Q: What does r2SCAN give for C on O's site next to Zn on Ga's site in β-Ga2O3 (C2/m)?
A: The transition level ε(3+/0) measured from the VBM is 1.94 eV, the transition level ε(0/-) measured from the VBM is 2.23 eV and the transition level ε(-/2-) measured from the VBM is 3.04 eV.

Task: estimate the HSE06 result for Va_As in AuGeAs (C2, No. 5) (remark: further charges may be stable).
Answer: transition level ε(+/0) measured from the VBM 0.45 eV and transition level ε(+/0) measured down from the CBM 0.00 eV

Q: What does PBE0 give for the Hf_Si-Na_i complex in alpha-quartz silica (P3221, No. 154) (remark: the host may rearrange around Hf_Si–Na_i(-1))?
A: The transition level ε(+/-) measured from the VBM is 6.71 eV.

Q: What does HSE06 give for C_O in RbZn2HP2O8 (P-1, No. 2) (2i Wyckoff site with reduced coordinates (0.43, 0.7, 0.55))?
A: The transition level ε(-/2-) measured from the VBM is 4.71 eV and the transition level ε(-/2-) measured down from the CBM is 1.25 eV.

Task: estimate the HSE06 result for Va_Cd in CdKSb (P4/nmm, No. 129).
Answer: transition level ε(0/-) measured from the VBM 0.03 eV, transition level ε(0/-) measured down from the CBM 0.34 eV, transition level ε(-/2-) measured from the VBM 0.12 eV and transition level ε(-/2-) measured down from the CBM 0.25 eV

Task: estimate the HSE06 result for K_i in non-crystalline HfO2 (averaged over sites) (remark: this method failed its lab check; a learned potential made the glass; the carrier often lies away from the defect).
Answer: transition level ε(+/0) measured from the VBM 4.83 eV and transition level ε(+/0) measured down from the CBM 0.83 eV

Task: estimate the r2SCAN with HSE06 band edges result for P on Si's site in Cu2BeSiSe4 (I-42m).
Answer: transition level ε(+/0) measured from the VBM 0.62 eV, transition level ε(+/0) measured down from the CBM 1.08 eV, transition level ε(0/-) measured from the VBM 0.97 eV and transition level ε(0/-) measured down from the CBM 0.73 eV

Task: estimate the HSE06 result for the Sc_Hf-Ti_Hf complex in HZO (Pc, No. 7) (atomically ordered alloy) (remark: the host may rearrange around Sc_Hf–Ti_Hf(+1); the host may rearrange around Sc_Hf–Ti_Hf(+2)).
Answer: transition level ε(2+/+) measured from the VBM 0.43 eV and transition level ε(2+/+) measured down from the CBM 5.16 eV

Q: What does r2SCAN with HSE06 band edges give for Va_Cd in CdBeSi2P4 (I-4, No. 82)?
A: The transition level ε(-/2-) measured from the VBM is 0.91 eV and the transition level ε(-/2-) measured down from the CBM is 1.14 eV.

Task: estimate the HSE06 result for Fe on Hf's site in amorphous HfSiO4 (mean over sites) (remark: this method failed its lab check; a learned potential made the glass).
Answer: transition level ε(2-/3-) measured from the VBM 5.85 eV, transition level ε(2-/3-) measured down from the CBM 0.09 eV, transition level ε(+/-) measured from the VBM 1.23 eV and transition level ε(+/-) measured down from the CBM 4.71 eV

Task: estimate the r2SCAN+rVV10 with HSE06 band edges result for N_O in beta-lead(II) oxide (Pbcm, No. 57).
Answer: transition level ε(0/-) measured from the VBM 1.13 eV and transition level ε(0/-) measured down from the CBM 1.83 eV

Task: estimate the r2SCAN with HSE06 band edges result for N_O in Zn2YLaAs2O2 (P4mm, No. 99).
Answer: transition level ε(0/-) measured from the VBM 0.01 eV and transition level ε(0/-) measured down from the CBM 1.56 eV

Q: What does PBE0 give for C on N's site next to Ti on Si's site in beta-Si3N4 (P63/m)?
A: The transition level ε(+/0) measured from the VBM is 1.62 eV, the transition level ε(0/-) measured from the VBM is 2.00 eV and the transition level ε(-/2-) measured from the VBM is 5.21 eV.